formula; space group; functional; remark; net spin moment [Bohr magnetons per atom]
trigonal Ca₂OsH₆; P3̄m1, trigonal; r2SCAN meta-GGA; -; 0.0
tetragonal Ba₂MgRhSn₂; P4/nmm, tetragonal; r2SCAN meta-GGA; -; 0.0
triclinic Li₃BiBrCl₅; P1, triclinic; r2SCAN meta-GGA; -; 0.0
orthorhombic Tl₂MnF₅·H₂O; Cmcm, orthorhombic; r2SCAN+U+rVV10; -; 0.0
orthorhombic CaGa₂O(BO₃)₂; Ama2, orthorhombic; HSE06 hybrid DFT; -; 0.0
monoclinic LiFe₂CrO₄; C2, monoclinic; PBE0; -; 0.0
orthorhombic InOF; Fddd, orthorhombic; r2SCAN+rVV10; -; 0.0
LaFeO4; Cmc21; r2SCAN+U; the magnetic order is undecided; 0.6